DFT results

cubic spinel Zn2GeO4 was studied in r²SCAN, where its field gradient's asymmetry (O) equals 0.00, its quadrupole coupling size (O) equals 6.82 MHz and its highest NQR line (O) equals 2.05 MHz. Within r²SCAN, CuV2S4 [Fd-3m] is found to have a field gradient's asymmetry (S) of 0.00, a quadrupole coupling size (S) of 0.572 MHz and a highest NQR line (S) of 0.286 MHz. Within r²SCAN, TaNi2Au [I-4m2] is found to have a field gradient's asymmetry (Ta) of 0.00. CuZr2Se4 [Fd-3m, cubic] was studied in r²SCAN, where its field gradient's asymmetry (Se) equals 0.00. In3PaF8 [Pm-3m] was studied in r²SCAN, where its field gradient's asymmetry (F) equals 0.00. Zr2CP [R-3m] was studied in r²SCAN, where its field gradient's asymmetry (P) equals 0.00. SrLa3Mn4O12 [Im-3m, cubic] was studied in r²SCAN+U, where its field gradient's asymmetry (Mn) equals 0.00, its quadrupole coupling size (Mn) equals 3.10 MHz, its highest NQR line (Mn) equals 0.929 MHz, its field gradient Vzz (O) equals 7.03 ×10²¹ V/m², its field gradient's asymmetry (O) equals 0.15 and its quadrupole coupling size (O) equals 4.35 MHz. Within r²SCAN, AlTi4Se4S4 [F-43m, cubic] is found to have a field gradient's asymmetry (Se) of 0.01, a field gradient Vzz (S) of -0.54 ×10²¹ V/m², a field gradient's asymmetry (S) of 0.08, a quadrupole coupling size (S) of 0.898 MHz and a highest NQR line (S) of 0.450 MHz.